First-principles data

crystal; symmetry; theory; result; experiment
La12Fe6Ga; Im-3; DFT-r2SCAN; "energy above hull 169 meV/atom; cohesive energy 4.02 eV/atom; states at Fermi level 0.99 per eV per atom; unenhanced Sommerfeld coefficient 44.1 mJ/(mol K²); density 6.40 g/cm³"; -
tetragonal Cu1 Sc5 Zn4; P4/mmm; DFT-r2SCAN; "energy above hull 1 meV/atom; cohesive energy 3.37 eV/atom; states at Fermi level 0.72 per eV per atom; unenhanced Sommerfeld coefficient 17.0 mJ/(mol K²); density 5.03 g/cm³"; -
LaPd4Zn8; I4/mmm; DFT-r2SCAN; "energy above hull 67 meV/atom; cohesive energy 2.93 eV/atom; states at Fermi level 0.47 per eV per atom; unenhanced Sommerfeld coefficient 14.4 mJ/(mol K²); density 8.61 g/cm³"; -
cubic Ba2 La1 O6 Pd1; Fm-3m; DFT-r2SCAN; "energy above hull 58 meV/atom; cohesive energy 5.21 eV/atom; states at Fermi level 0.55 per eV per atom; unenhanced Sommerfeld coefficient 13.1 mJ/(mol K²); density 6.52 g/cm³"; -
ThCr2Si2-type SrCo2Si2; I4/mmm; DFT-r2SCAN; "energy above hull 0.0 meV/atom; cohesive energy 4.57 eV/atom; states at Fermi level 0.32 per eV per atom; unenhanced Sommerfeld coefficient 3.70 mJ/(mol K²); density 5.26 g/cm³"; -
tetragonal Ca1 Pd1 Sn3; I4mm; DFT-r2SCAN; "energy above hull 62 meV/atom; cohesive energy 3.68 eV/atom; states at Fermi level 0.29 per eV per atom; unenhanced Sommerfeld coefficient 3.40 mJ/(mol K²); density 6.54 g/cm³; formation energy with spin-orbit coupling -0.485 eV/atom"; -
tetragonal Ni2 Sb1 Y2; P4/mbm; DFT-r2SCAN; "energy above hull 141 meV/atom; cohesive energy 4.66 eV/atom; states at Fermi level 0.61 per eV per atom; unenhanced Sommerfeld coefficient 7.25 mJ/(mol K²); density 6.99 g/cm³; formation energy with spin-orbit coupling -0.640 eV/atom"; -
Ba4PdCu; P2/m; r2SCAN+rVV10; "energy above hull 57 meV/atom; cohesive energy 3.08 eV/atom; states at Fermi level 0.76 per eV per atom; unenhanced Sommerfeld coefficient 10.74 mJ/(mol K²); density 4.43 g/cm³"; -
tetragonal Ge1 Ir4 Mg1 Zn2; P4/mmm; DFT-r2SCAN; "energy above hull 5 meV/atom; cohesive energy 4.96 eV/atom; states at Fermi level 0.22 per eV per atom; unenhanced Sommerfeld coefficient 4.24 mJ/(mol K²); density 14.96 g/cm³; formation energy with spin-orbit coupling -0.301 eV/atom"; -
monoclinic Au1 Pd6 Zn3; P21/m; DFT-r2SCAN; "energy above hull 14 meV/atom; cohesive energy 3.68 eV/atom; states at Fermi level 0.28 per eV per atom; unenhanced Sommerfeld coefficient 6.6 mJ/(mol K²); density 11.73 g/cm³; formation energy with spin-orbit coupling -0.433 eV/atom"; -
CaRh2GaSi; P4/nmm; DFT-r2SCAN; "energy above hull 0.0 meV/atom; cohesive energy 5.03 eV/atom; states at Fermi level 0.34 per eV per atom; unenhanced Sommerfeld coefficient 3.95 mJ/(mol K²); density 6.67 g/cm³"; -
rhombohedral B1 Ba2 Pt6 Si1; R-3m; DFT-r2SCAN; "energy above hull 46 meV/atom; cohesive energy 5.67 eV/atom; states at Fermi level 0.33 per eV per atom; unenhanced Sommerfeld coefficient 7.7 mJ/(mol K²); density 12.91 g/cm³; formation energy with spin-orbit coupling -0.725 eV/atom"; -
tetragonal Au1 Cu6 Rh1; P4/mmm; DFT-r2SCAN; "energy above hull 7 meV/atom; cohesive energy 4.04 eV/atom; states at Fermi level 0.43 per eV per atom; unenhanced Sommerfeld coefficient 8.08 mJ/(mol K²); density 11.25 g/cm³; formation energy with spin-orbit coupling -0.020 eV/atom"; -
rhombohedral Ir2 La3; R-3c; DFT-r2SCAN; "energy above hull 16 meV/atom; cohesive energy 5.94 eV/atom; states at Fermi level 0.43 per eV per atom; unenhanced Sommerfeld coefficient 5.05 mJ/(mol K²); density 8.87 g/cm³; formation energy with spin-orbit coupling -0.686 eV/atom"; -
tetragonal Ag1 Au3 La2 Zn4; P-4m2; DFT-r2SCAN; "energy above hull 17 meV/atom; cohesive energy 3.23 eV/atom; states at Fermi level 0.68 per eV per atom; unenhanced Sommerfeld coefficient 15.9 mJ/(mol K²); density 9.93 g/cm³; formation energy with spin-orbit coupling -0.557 eV/atom"; -
monoclinic Ca2 Pu1 Se4 Sr1; P2/m; r2SCAN+rVV10; "energy above hull 46 meV/atom; cohesive energy 4.81 eV/atom; states at Fermi level 0.26 per eV per atom; unenhanced Sommerfeld coefficient 4.96 mJ/(mol K²); density 5.59 g/cm³; formation energy with spin-orbit coupling -2.169 eV/atom"; -
monoclinic La6 S3 Se2 Si1; C2/m; r2SCAN+rVV10; "energy above hull 18 meV/atom; cohesive energy 5.88 eV/atom; states at Fermi level 0.39 per eV per atom; unenhanced Sommerfeld coefficient 11.0 mJ/(mol K²); density 5.70 g/cm³"; -
orthorhombic C4 Co1 Sc3; Immm; DFT-r2SCAN; "energy above hull 0.0 meV/atom; cohesive energy 6.44 eV/atom; states at Fermi level 0.26 per eV per atom; unenhanced Sommerfeld coefficient 4.80 mJ/(mol K²); density 4.54 g/cm³"; Sommerfeld coefficient 5.704 mJ/(mol K²) (specific heat)
orthorhombic Ag3 Au1; Pmmn; DFT-r2SCAN; "energy above hull 8 meV/atom; cohesive energy 3.06 eV/atom; states at Fermi level 0.26 per eV per atom; unenhanced Sommerfeld coefficient 2.48 mJ/(mol K²); density 12.43 g/cm³; formation energy with spin-orbit coupling -0.049 eV/atom"; -
FePdAl2; P4/mmm; DFT-r2SCAN; "energy above hull 10 meV/atom; cohesive energy 4.57 eV/atom; states at Fermi level 0.25 per eV per atom; unenhanced Sommerfeld coefficient 2.32 mJ/(mol K²); density 6.91 g/cm³"; -
orthorhombic Ni1 Pt1 Zn6; Fmmm; DFT-r2SCAN; "energy above hull 86 meV/atom; cohesive energy 2.63 eV/atom; states at Fermi level 0.30 per eV per atom; unenhanced Sommerfeld coefficient 5.76 mJ/(mol K²); density 9.98 g/cm³; formation energy with spin-orbit coupling -0.230 eV/atom"; -
orthorhombic Ge2 P6 Sr5; Pbam; r2SCAN+rVV10; "energy above hull 67 meV/atom; cohesive energy 4.00 eV/atom; states at Fermi level 0.02 per eV per atom; unenhanced Sommerfeld coefficient 0.7 mJ/(mol K²); density 3.89 g/cm³"; -
cubic Al4 Ni13 Y6; Im-3m; DFT-r2SCAN; "energy above hull 9 meV/atom; cohesive energy 4.84 eV/atom; states at Fermi level 0.35 per eV per atom; unenhanced Sommerfeld coefficient 18.9 mJ/(mol K²); density 6.54 g/cm³"; -
Ca2Pt4AuGe3; P-4m2; DFT-r2SCAN; "energy above hull 56 meV/atom; cohesive energy 4.95 eV/atom; states at Fermi level 0.51 per eV per atom; unenhanced Sommerfeld coefficient 12.1 mJ/(mol K²); density 11.11 g/cm³; formation energy with spin-orbit coupling -0.728 eV/atom"; -